First-principles data

Formula; Symmetry; Case; Functional; Remark; Result; measured
Lu2ZnPtO6; C2/m; -; DFT-r2SCAN; -; ΔEf -2.4 eV per atom; -
Zr2MoO7; C2/c; -; r2SCAN+rVV10; -; atomic volume 14 A^3/atom; -
Sr7Re4O19; C2/m; -; DFT-r2SCAN; -; C46 2.6 GPa; -
PSe; C2/m; -; r2SCAN+rVV10; -; "electron DOS effective mass 0.68 m0; Nc at 300 K 1.4e+19 per cm³; gap to the next-higher conduction band 0.45 eV; hole effective mass 0.81 m0; hole DOS mass mdh 1.4 m0; effective density of states in the valence band at 300 K 4.2e+19 per cm³"; -
RbKHg2Cl6; C2/c; -; r2SCAN+rVV10; -; "Rb 4p orbital occupancy per atom 6.0; VBM-referenced center of mass of the occupied Rb 4p partial DOS -8.45 eV; K 3p orbital occupancy per atom 6.0; VBM-referenced center of mass of the occupied K 3p partial DOS -11.25 eV; Hg 5d orbital occupancy per atom 9.9; VBM-referenced center of mass of the occupied Hg 5d partial DOS -5.09 eV"; -
RbLa2Ag3Te8; P4mm; -; r2SCAN+rVV10; -; atomic volume 30 A^3/atom; -
MgPdSn2; P21/m; -; DFT-r2SCAN; -; "N_4d(EF) of Pd in states/(eV·Pd atom) 0.18; N_5s(EF) of Sn in states/(eV·Sn atom) 0.12; N_5p(EF) of Sn in states/(eV·Sn atom) 0.29"; -
antiperovskite Sr3BiN; -; at 300 K; r2SCAN+rVV10; -; "third- to second-order force ratio F3/F2 in percent at classical thermal displacements 15; percentage of the inverse lifetime of heat-carrying phonons due to four-phonon collisions 15; tunnelling contribution as a percentage of thermal conductivity 7"; -
Y10Mn13C18; I-43m; -; DFT-r2SCAN; -; D(EF) 0.098 per eV per atom; -
Ag3RuF7; Cm; -; DFT-r2SCAN; -; ΔEf -1.5 eV per atom; -
Pu(BH4)3; Fm-3c; -; r2SCAN shifted to the HSE06 gap; -; "direct absorption onset at α = 10 μm⁻¹ 3.51 eV; optical absorption coefficient for vertical transitions at a wavelength of 589 nm 0.00 per μm; η_max of an ideal 0.5 μm thick solar cell (direct transitions only) 0.9 %"; -
YAgSi2; Cmcm; -; DFT-r2SCAN; -; ΔEf -0.5 eV per atom; -
TaOI2; C2/m; S_O center, in equilibrium with the phases into which the crystal would decompose; r2SCAN+rVV10 with HSE06 band edges; -; defect formation energy with EF halfway between the VBM and CBM 2.22 eV; -
MgCoSb6; C2/m; -; r2SCAN+rVV10; -; calculated bandgap 0.0 eV; -
Am3O4Br; Cmcm; -; DFT-HSE06; -; calculated lowest direct bandgap 2.61 eV; -
Zr3AlTe; Cmcm; -; PET-OMAD-S (machine-learned potential); -; lowest zone-centre optic mode frequency (negative when imaginary) 29.52 cm^-1; -
HfZrO4; Pc; W_Hf–Y_Hf complex, an ordered alloy; DFT-r2SCAN; "some electrons of W_Hf–Y_Hf(-5) may be the host's own; W_Hf–Y_Hf(-5) may not be converged; some electrons of W_Hf(-4) may be the host's own"; association energy (energy cost of separating the pair) for (W_Hf-Y_Hf)^{5-} from W_Hf^{4-} + Y_Hf^{-} -0.24 eV; -
PtSeS; C2/m; -; r2SCAN+rVV10 shifted to the HSE06 gap; -; "calculated offset of the absorption onset above the band gap 0.43 eV; direct absorption onset at α = 10 μm⁻¹ 1.89 eV; optical absorption coefficient for vertical transitions at a wavelength of 589 nm 24 per μm; η_max of an ideal 0.5 μm thick solar cell (direct transitions only) 19.9 %"; -
MgGa2As2; R-3m; -; DFT-r2SCAN; -; B0 66 GPa; -
Na3Mn3CrSe8; R-3m; -; DFT-r2SCAN; -; "average QTAIM atomic volume of Na 9.8 Å3; average QTAIM atomic volume of Mn 10.9 Å3; average QTAIM atomic volume of Cr 10.6 Å3; average QTAIM atomic volume of Se 32.3 Å3"; -
Sr2SnO4; Cmce; neutral Sr vacancy, Sr-rich; DFT-r2SCAN; -; "formation energy before relaxation 10.32 eV; net moment change 2 Bohr magnetons"; -
AgZn2InTe4; I-42m; -; r2SCAN+rVV10; -; "dω/dP of the highest-frequency phonon 5.6 cm-1/GPa; −∂ln ν/∂ln V for the topmost phonon mode 1.50; minimum mode Grüneisen parameter γ_min (ω ≥ 50 cm-1) -0.8; K 49 GPa"; -
BaLa2O4; Fd-3m; -; DFT-r2SCAN; -; "minimum La–O interatomic distance 2.45 Å; minimum Ba–O interatomic distance 2.60 Å"; -
Sr2PtH4; I4/mmm; -; DFT-PBEsol; -; calculated bandgap 1.1 eV; -
La4Zr3O12; P1; Mg_La center, site 1a at 0.56 0.09 0.26; r2SCAN with HSE06 band edges; further charges may be stable; "unpaired electron number in the q = +2 state 1; unpaired electron number in the q = -1 state 0.00"; -
TaP; I41md; As_P center, 1 in 18; DFT-HSE06; doubtful: it includes the strain energy of another functional's geometry; energy of substitution 0.9 eV; -
CuPN2; I-42d; +1.6% biaxial strain in the (100) plane; GLLB-SC; doubtful; directionally averaged hole effective mass (harmonic mean) 1.756 m0; -
Hf6PtZn5; Immm; -; DFT-r2SCAN; -; atomic volume 18 A^3/atom; -
BaZnS2; Pnma; -; r2SCAN+rVV10; -; "energy above hull (E_hull) 27 meV per atom; crystal binding energy relative to isolated atoms 4.22 eV per atom; mass density 4.53 g/cm^3"; -
Pd7Cu; Fm-3m; -; DFT-r2SCAN; -; "μ_0M_s 0.18 T; spin polarization P at the Fermi energy -25 %"; -
TiP; Fm-3m; -; r2SCAN+rVV10; -; "mass density 4.26 g/cm^3; crystal binding energy relative to isolated atoms 5.47 eV per atom; density of states at the Fermi energy 0.625 per eV per atom"; TiP (P63/mmc): density = 4.08 g/cm³ (crystal or theoretical maximum density)
Cs5GaBr6; C2/m; -; r2SCAN+rVV10; -; "gallium electric field gradient (Vzz) 0.23 ×10²¹ V/m²; ηQ(Ga) 0.17; Ga NQCC (absolute value) 0.947 MHz; maximum gallium nuclear quadrupole resonance (NQR) frequency 0.476 MHz"; -